PBEsol predicts that GaIn2N3 in Imm2 has a unit-cell volume (12 atoms) of 168.1 Å³.
PET-OMat-S (machine-learned potential) predicts that ordered GaSb0.8As0.2 in R3m has a unit-cell volume (hexagonal axes, 30 atoms) of 863.2 Å³.
HISS gives PdRb2F3Cl in Amm2 a unit-cell volume of 323.6 Å³, a number of atoms in the cell of 14 and a volume per atom of 23.11 Å³.
HSE06+D3 predicts that BiPb2TlSe4 in R-3m has a unit-cell volume (hexagonal axes, 24 atoms) of 681.4 Å³.
vdW-DF2 predicts that LiF in Fm-3m has a unit-cell volume (8 atoms) of 67.60 Å³ and a volume per atom of 8.450 Å³.
r²SCAN+rVV10 gives TaAgSb2S6 in P2_1 a unit-cell volume of 931.6 Å³ and a number of atoms in the cell of 40.
GFN1-xTB (tight binding) gives AlGa5As6 in R3 a unit-cell volume (hexagonal axes, Z = 3) of 850.3 Å³.
HSEsol predicts that Y7Li3Ge2S8 in P1 has a unit-cell volume of 427.4 Å³ and a number of atoms in the cell of 20.